DFT results

Pd8SnTe2 (C2/m)
functional: r²SCAN
mean Bader atomic volume of palladium: 16.5 Å^3
mean Bader atomic volume of tin: 15.8 Å^3
mean Bader atomic volume of tellurium: 20.5 Å^3